Computed values

1. NbRhSi in Pnma: PBEsol logarithmic mean energy of the phonons that couple 22.1 meV, product of λ and the phonons' mean square energy 91 meV²